Task: estimate the HSE result for N4WY2 in #62 (temperature: 300).
Answer: lattice thermal conductivity in its best direction at 300 K by the Boltzmann equation in HSE06 9.56 W/(m K), mean lattice thermal conductivity with one isotope of each element at 300 K by the Boltzmann equation in HSE06 7.82 W/(m K), share of the heat-carrying phonons' scattering that is by four-phonon collisions at 300 K by the Boltzmann equation in HSE06 3.3 %, free path beyond which half of the heat is carried at 300 K by the Boltzmann equation in HSE06 72.3 nm, lattice thermal conductivity along a at 300 K by the Boltzmann equation in HSE06 5.13 W/(m K) and lattice thermal conductivity along b at 300 K by the Boltzmann equation in HSE06 8.61 W/(m K)

Task: estimate the HSE result for ilmenite-type MgO3Sn in #148.
Answer: lattice thermal conductivity in its best direction at 300 K by the Boltzmann equation in HSE06 13.22 W/(m K) and rise in the lattice thermal conductivity in HSE06 at 300 K with one isotope of each element 2.27 %

Task: estimate the HSE result for MgNa2S4Sn in #82.
Answer: lattice thermal conductivity in its best direction at 300 K by the Boltzmann equation in HSE06 2.56 W/(m K)